- ordered Sn0.5Ge0.5S (P21), (001)-oriented surface: r2SCAN E_vac − E_VBM 5.8 eV
- Ir4Zn5 (I4/mmm): r2SCAN R at λ = 450 nm 53 %, R at λ = 550 nm 53 %, R at λ = 633 nm 51 %, R at λ = 650 nm 51 %
- aluminum antimonide AlSb (P42/mnm): HSE06 + spin-orbit coupling S (undoped, τ ∝ 1/DOS, 600 K) -453 μV/K, S (undoped, τ ∝ 1/DOS, 900 K) -334 μV/K
- zirconium nitride Zr6N7 (R-3): r2SCAN formation energy from the elements -1.9 eV atom⁻¹
- iron aluminum boride Fe2AlB2 (Pbam), (110)-oriented surface: r2SCAN specific surface energy 2.4 J m-2
- monoclinic HfO2 (P21/c), complex formed by Y incorporated on the Hf sublattice and Zr incorporated on the Hf sublattice: HSE06 total magnetisation (charge state +1) 2 μB, total magnetisation (charge state 0) 1 μB, total magnetisation (charge state -1) 0 μB
- Cs2Pd(CO3)2 (C2/m): r2SCAN atomic volume 18 A^3/atom
- intermetallic CaLaRhPd (Amm2): r2SCAN magnitude of e²qQ/h at the La site 9.98 MHz, max. NQR freq. (La) 2.13 MHz, zz component of the Rh electric-field-gradient tensor in its principal axis system -6.95 ×10²¹ V/m², (Vxx − Vyy)/Vzz at the Rh site 0.82, zz component of the Pd electric-field-gradient tensor in its principal axis system -6.47 ×10²¹ V/m², (Vxx − Vyy)/Vzz at the Pd site 0.97
- intermetallic AgIn2Sn (P4/mmm): r2SCAN Fermi-level DOS including spin-orbit effects 0.36 per eV per atom
- ordered SnTe0.25S1.75 (P3m1), free-standing 2D crystal, 2L: r2SCAN computed VBM–CBM gap 0.9 eV
- intermetallic SrPd (Cmcm), (110)-oriented surface, Sr termination above Pd: r2SCAN scalar surface stress ½ Tr f (positive if tensile) 1.0 N/m
- tetragonal Ba2HfS4(110) grown on tetragonal CuGaSe2(101): r²SCAN+rVV10 with HSE06 band edges VBO (film − the substrate) -0.930 eV, CBO (film − the substrate) -0.671 eV
- Ca2MnCrO6 (P-1): HSE06 computed minimum direct energy gap 2.06 eV
- Cs2MgC2O6 (R-3m): r2SCAN (remark: doubtful: it relaxed to a cell whose proportions differ from the given one's by over 8%) atomic volume 16 A^3/atom
- intermetallic EuAg2Al3 (P6/mmm): r2SCAN unscreened Drude plasma frequency ħω_p 4.05 eV, position of the lowest plasmon resonance 12.31 eV, LSPR quality factor −ε′/ε″ (λ = 633 nm) 0.21, solar absorptance αs (opaque) 39 %, daylight transmittance of a 10 nm film 20 %, width of the photon-energy range with hyperbolic dispersion 0.00 eV
- AgSbTe (C2/m): PET-OMat-S (machine-learned potential) lowest optical-branch frequency at the BZ center (negative for an imaginary mode) 31.17 cm-1